DFT results

Co2O14P4Si [C2/c], neutral Va_O center; r2SCAN+U; vacancy-induced change in total magnetic moment 0.00 Bohr magnetons